RbYHgO3 [P21/m]; r2SCAN+SOC; valence-band spin splitting 0.00 meV; k-linear spin-splitting coefficient of the valence band 0.00 eV Å; spin splitting of the conduction band 0.00 meV; conduction-band spin-splitting constant α 0.00 eV Å